Computed values

r2SCAN gives NaAuSe₂ in P2₁/c, #14 an electron mass (at 15° from the normal to the ab plane) of 0.68 m_e, an electron mass (along b) of 1.4 m_e and an electron mass (at 15° from a) of 2.2 m_e. r2SCAN predicts that Rb₂PuO₃ in C2/m, #12 has an electron mass (along a) of 5.4 m_e. r2SCAN gives BiCu₃S₃ in P2₁2₁2₁, #19 an electron mass (along c) of 0.55 m_e, an electron mass (along a) of 0.67 m_e and an electron mass (along b) of 2.2 m_e. r²SCAN+U+rVV10 gives KCoRuCl₆ in C2, #5 an electron mass (along a) of 14 m_e. r2SCAN gives BaSrP₂O₇ in Pnma, #62 an electron mass (along c) of 0.54 m_e, an electron mass (along b) of 0.55 m_e and an electron mass (along a) of 0.56 m_e. r2SCAN gives CsAgPbF₆ in P312, #149 an electron mass (in the ab plane) of 1.0 m_e and an electron mass (along c) of 1.4 m_e. r2SCAN predicts that Ce2NpHfN6 in P21/c has an electron mass (along b) of 34 m_e and an electron mass (at 15° from the normal to the bc plane) of 49 m_e. r²SCAN+rVV10 predicts that Rb₃KAu₆S₅ in P31m, #157 has an electron mass (in the ab plane) of 0.55 m_e and an electron mass (along c) of 0.92 m_e.